Compound; Symmetry; System; Method; Remark; Result
Zn2Be11S12; C2/c; -; DFT (r2SCAN); -; K0 86 GPa
La2TiN3; Immm; -; DFT (r2SCAN); -; "highest magnetic moment on any atom 0.21 Bohr magnetons; spontaneous magnetization 0.00 T; energy of the lowest non-ferromagnetic order relative to the ferromagnetic state -17 meV per magnetic atom"
CuAl0.25Ga0.75S2; I-42d; random alloy; hybrid DFT (HSE06); -; "calculated E_gap with SO coupling 2.33 eV; calculated bowing parameter b of the energy gap 0.31 eV"
C8H20Cu4N2O18P4; P-1; -; r2SCAN+rVV10; -; splitting between the top valence band and the next same-spin band 0.29 eV
Y3NCl6; P-1; -; r2SCAN shifted to the HSE06 gap; -; "n∞ 1.92; ε_inf 3.68; refractive index at 589 nm 1.96; double refraction at long wavelengths 0.033; birefringence (λ = 589 nm) 0.036; Abbe's number 32"
θ-Al2O3; C2/m; substitutional magnesium on the aluminum site, 4i, frac. coords. 0.34 0 0.18, growth conditions minimizing the defect's E_form; r2SCAN with HSE06 band edges; further charges may be stable; "formation energy (charge 0, Fermi level at VBM) 1.86 eV; formation energy (charge -1, Fermi level at VBM) 3.32 eV"
LaYAl2; P4/mmm; -; DFT (r2SCAN); -; calculated band gap 0.00 eV
SnVO(PO4); P-1; at T = 300 K; r2SCAN+U; -; "third-order force as a percentage of the second-order force for classical thermal displacements 13; 4ph percentage of the scattering rate of heat-carrying modes 15; wave-like tunneling share of κL in percent 15"
PdCr2Te4; C2/m; in the unit cell of PdTi2Te4; PBEsol+DMFT; -; "maximum PM-phase persistent d-shell moment 3.203 Bohr magnetons; largest instantaneous d-shell magnetic moment 3.457 Bohr magnetons"
W5Mo7; P2/m; biaxially strained by +2% in the (001) plane; DFT-LDA; -; DOS near EF (about ±0.4 eV) 0.590 states/eV per atom
Cs3Ag(10-11) slab; P-6m2; -; DFT (r2SCAN); -; γ_surf 0.11 J/m^2
Rb2CdF2Br2; I4/mmm; in the unit cell of Rb2CdF2Cl2; B3LYP+SOC; -; lowest optical-branch frequency at the BZ center (negative for an imaginary mode) 45.43 1/cm
LaSc0.75Lu0.25O3/SrZrO3, pseudomorphic on SrZrO3(001); -; -; a dielectric-dependent hybrid + SOC; this method failed a lab check: barrier for electrons; band offset CBM(SrZrO3) − CBM(LaSc0.75Lu0.25O3) -0.836 eV
FeCoB2; P2_1/m; -; DFT (r2SCAN); -; volume 7.8 Å^3/atom
TlSn(SO4)2; R-3; -; hybrid DFT (HSE06); -; "calculated minimum direct energy gap 1.41 eV; calculated E_gap with SO coupling 1.37 eV"
TlSr2Cu2AmO7; Pmm2; -; r2SCAN+U; -; "average QTAIM atomic volume of Tl 19.2 Å³; average QTAIM atomic volume of Sr 16.5 Å³; average QTAIM atomic volume of Cu 9.5 Å³; average QTAIM atomic volume of Am 15.9 Å³; average QTAIM atomic volume of O 13.0 Å³"
PtP2O6; Pmna; S on O's site, site 8i at 0.11 0.26 0.83, in the growth that favours it most; r2SCAN with HSE06 band edges; -; defect formation energy with EF halfway between the VBM and CBM 1.97 eV
Lu3Mn3Ga2Si; P-62m; -; DFT (r2SCAN); -; density of states at the Fermi level 0.42 per eV per atom
SnHgS2; P3m1; -; RPA@r2SCAN; doubtful: it includes the strain energy of another functional's geometry; formation energy from the elements -0.42 eV atom⁻¹
MgAgAs-type ErPdSb; -; -; DFT (r2SCAN); -; "erbium 5d occupation number per atom 2.1; band center ε_5d − E_VBM of occupied Er states -3.08 eV; palladium 4d occupation number per atom 9.3; band center ε_4d − E_VBM of occupied Pd states -4.00 eV; antimony 5s occupation number per atom 1.5; band center ε_5s − E_VBM of occupied Sb states -10.21 eV"
CdZnTeSe(20-1) slab; Cc; CdSe-terminated, with ZnTe beneath, from the bulk band edges; r2SCAN+rVV10; -; CBM depth below vacuum 4.32 eV
ordered Mg0.5Hg0.5Se(101) slab; I-42d; -; r2SCAN+rVV10; -; γ_surf 0.55 J/m^2
BaCaAl4O8; P-31m; -; DFT (r2SCAN); -; K0 113 GPa
Ba2CaCu3F14; C2/c; at T = 300 K; DFT (r2SCAN); -; "lattice contribution to the thermal conductivity parallel to a 1.0 W/m·K; lattice thermal conductivity κl in the b direction 1.5 W/m·K; lattice thermal conductivity κl in the c direction 1.2 W/m·K"